We ran DFT (r2SCAN) on Zr3GeO8 (I-42m) and found that its total magnetic moment per atom is 0.0 Bohr magnetons per atom.
When KMnP (P4/nmm) (at 300 K) is calculated with DFT (r2SCAN), the phonon frequency below which 50% of the heat is carried for a grain size of 100 nm is 76 cm⁻¹ and the phonon frequency below which 90% of the heat is carried for a grain size of 100 nm is 138 cm⁻¹.
We ran evGW0@r2SCAN on BrClILi3 (Cc) and found that its calculated band-gap energy is 7.2 eV.
We ran DFT (PBE) on Ge3NiY (Cmmm) and found that its E_form is -0.6 eV per atom.